Computed values

PET-MAD-S 1.6+D3(BJ) (machine-learned potential) predicts that ZrSn3S4Se4 in #10 has an E_f of -0.8 eV/atom.
r2SCAN+rVV10 gives CrSb(10-10) with a FeCo(110) overlayer a work of interfacial separation of 2.74 J/m², a minimum atom–atom distance between film and substrate of 2.50 Å and a contact potential difference Φ(FeCo) − Φ(CrSb) of -0.02 eV.
r²SCAN predicts that Pt5NiHf2 in #55 has an average QTAIM atomic volume of Hf of 11.4 Å3, an average QTAIM atomic volume of Ni of 11.8 Å3 and an average QTAIM atomic volume of Pt of 18.0 Å3.
HSE predicts that a Nb self-interstitial in NbCuO3 in #14 has a transition level (+5/+3) above Ev of 1.31 eV, a transition level (+5/+3) below Ec of 0.51 eV, a transition level (+3/+1) above Ev of 1.54 eV and a transition level (+3/+1) below Ec of 0.28 eV.
r2SCAN+rVV10 gives Nb7Ge in #200 a DOS within ~0.2 eV of EF of 0.787 states/eV per atom.
GGA-PBEsol gives the (110) surface of DyVO4 in I41/amd (7.6 Å film) a highest spin magnetic moment among all atomic sites of 4.909 μ_B.
r2SCAN+rVV10 with HSE06 band edges predicts that a S vacancy defect in NbS3-I in #2 (2i site at (0.38, 0.38, 0.19)) has a donor level (+1/0) above Ev of 0.38 eV and a donor level (+1/0) below Ec of 0.71 eV.
r²SCAN predicts that Nb2S5 in C2/m (remark: doubtful: it relaxed to a cell whose proportions differ from the given one's by over 8%) has a compression modulus of 19 GPa.
r²SCAN gives NaCu3MnS4 in P-43m an E_f of -0.6 eV/atom.
r2SCAN with hybrid band edges gives GaN covered by amorphous P0.7Hf0.3O2.35 (remark: a learned potential made the glass; this method failed a lab check: barrier for electrons) an electron tunneling barrier of 3.944 eV.
r2SCAN+rVV10 predicts that Fm-3m HfO2(110) on Pm-3m Na3OCl(110) has a work of interfacial separation of 1.89 J/m², a minimum atom–atom distance between film and substrate of 2.06 Å and an interface dipole potential of 3.71 eV.
r2SCAN+rVV10 predicts that KLaTe2(10-14) with a Nb3Se4(10-10) overlayer (remark: this method failed a lab check: work of separation) has a work of interfacial separation of 1.08 J/m².
r2SCAN+rVV10 gives Fm-3m NdSb(100) on I4/mmm Ba2ZrO4(001) (remark: this method failed a lab check: work of separation) a work of interfacial separation of 0.61 J/m².
r2SCAN+rVV10 gives Ba2TeSe in #59 an electron m* (∥ b) of 0.36 mₑ, an electron effective mass me* along the a direction of 0.42 mₑ and a conduction-band effective mass along c of 0.46 mₑ.
r²SCAN predicts that Mg4Au3Sn in R-3m has a calculated E_gap of 0.0 eV.
HSE predicts that a Li-on-Hg substitution in Zn2HgS3 in #43 has a transition level (+1/-1) above Ev of 0.24 eV and a transition level (+1/-1) below Ec of 1.86 eV.
r2SCAN with spin–orbit coupling predicts that Ru2SbAs3 in #6 (remark: The undoped crystal's own electrons and holes change the coefficient by 10 μV/K or more up to 10¹⁹ per cm³ at 600 K and up to 10²⁰ at 900 K, and the second set's often at heavier doping and lower temperature too. Those values hang on the gap, and on giving electrons and holes the same relaxation time. r2SCAN usually makes a gap too narrow. HSE06 gives these bands a gap of 0.64 eV) has a σ/τ (undoped, 300 K) of 0.0071 ×10¹⁸ per Ω m s, a σ/τ (undoped, 600 K) of 0.48 ×10¹⁸ per Ω m s and a σ/τ (undoped, 900 K) of 2.6 ×10¹⁸ per Ω m s.
r2SCAN shifted to the HSE06 gap predicts that AmPaRa2O6 in #225 has a direct-transition absorption onset at α = 10 × 10⁴ cm⁻¹ of 3.29 eV, a coefficient of direct absorption for 589 nm light of 0.00 per μm and an ideal solar conversion efficiency of a 0.5 micron thick PV cell without phonon-assisted absorption of 0.5 %.
r²SCAN gives Ga4InAu3Ba2 in #115 a C11 of 106 GPa, a C12 of 32.9 GPa, a C13 of 54.0 GPa, a C33 of 91.2 GPa, a C44 of 35.4 GPa and a C66 of 18.2 GPa.
r²SCAN gives Ba6Zn7F26 in C2/m a linear strain along a (%) per 1% increase in volume of 0.40, a percent change in lattice parameter b per 1% change in volume of 0.22 and a Δc/c (%) per 1% ΔV/V of 0.28.
HSE06 with spin–orbit coupling gives electron carriers in GaKH4 in #62 a Seebeck coefficient S at T = 900 K and doping concentration 1e+18 cm⁻³ of -760 μV/K, a Seebeck coefficient S at T = 900 K and doping concentration 1e+19 cm⁻³ of -562 μV/K, a Seebeck coefficient S at T = 900 K and doping concentration 1e+20 cm⁻³ of -364 μV/K and a Seebeck coefficient S at T = 900 K and doping concentration 1e+21 cm⁻³ of -168 μV/K.
HSE predicts that Sn6SeTe5 in #12 has a calculated minimum vertical band gap of 0.238 eV.
r2SCAN+rVV10 with HSE06 band edges predicts that P4/nmm NaMgAs(101) on R3m CsGeI3(11-20), fit 2 has a barrier height for holes going from NaMgAs to CsGeI3 of 1.02 eV and a barrier height for electrons going from CsGeI3 to NaMgAs of 1.70 eV.
PBEsol+DMFT at 600 K with a fixed double counting, paramagnetic gives Hg4Pd5Ni in #123 (double counting: fixed, bands: pbesol, kelvin: 600) a calculated paramagnetic-phase band gap from dynamical mean-field theory of 0.0 eV, a largest PM-state long-lived site magnetic moment along one axis calculated with DMFT of 0.85 μ_B and a max. local √⟨m_z²⟩ (DMFT) of 1.07 μ_B.